r2SCAN+U run on LaAcCr2O8 [#119] finished: cell volume per atom = 15.6 Å³ per atom